DFT results

## monoclinic Ge1 Rh1 Te4 [C2/m]
r²SCAN+rVV10 results
magnetic moment: 0.00 μB per formula unit

## MnRh2Ti [Fm-3m]
HSE06 results
magnetic moment: 5.01 μB per formula unit

## HP2O2F3 [P-1]
r²SCAN+D3 results
magnetic moment per formula unit: 0.00 μB

## monoclinic Ge1 Ni3 O4 [Cm]
r²SCAN+rVV10 results
remark: another spin order may be lower
magnetic moment per formula unit: 3.88 μB

## monoclinic Ag1 Cu1 O2 [C2/m]
r2SCAN results
magnetic moment: 0.00 μB/formula unit

## tetragonal Ba1 F1 Sb1 Te2 [P4/nmm]
vdW-DF3-opt2 results
total spin moment: 0.00 μB/formula unit

## trigonal Mo1 O6 Sn2 [P321]
r²SCAN+U results
magnetic moment per formula unit: 0.00 μB

## FeUO4 [Pca21]
r²SCAN+U results
magnetic moment: 0.00 μB/formula unit

## cubic Ba1 Nb1 O6 Pb1 Ti1 [F-43m]
r2SCAN results
net magnetic moment: 0.00 μB per formula unit

## tetragonal Au10 Hf1 Ti1 Zn8 [I4/mmm]
PBEsol results
remark: doubtful: two programs disagree under PBEsol; another spin order may be lower
total magnetic moment: 1.30 μB/formula unit

## monoclinic Au2 Na2 Pu1 Se4 [C2/m]
r2SCAN results
total spin moment: 0.00 μB/formula unit

## tetragonal As1 Si1 V1 [I4mm]
r2SCAN results
net magnetic moment: 0.00 μB/formula unit

## monoclinic In1 Pd1 Te4 [P2/m]
r²SCAN+rVV10 results
total magnetic moment per formula unit: 0.00 μB

## rock-salt TaC [Fm-3m]
r²SCAN+rVV10 results
total magnetic moment per formula unit: 0.00 μB

## orthorhombic As1 Ge1 Hf2 Ir1 Lu1 [Pmmn]
r2SCAN results
total magnetic moment: 0.00 μB/formula unit

## rhombohedral N2 Sr1 Zr1 [R-3m]
r2SCAN results
net magnetic moment: 0.00 μB per formula unit